DFT results

We ran PBEsol on Pb3CGe2 [I-4m2] and found that its unit cell volume (Z = 2) is 319.7 Å³.
When Ag2InAsTe4 [I-4] is calculated with PBEsol, the unit cell volume is 528.2 Å³ and the number of formula units Z is 2.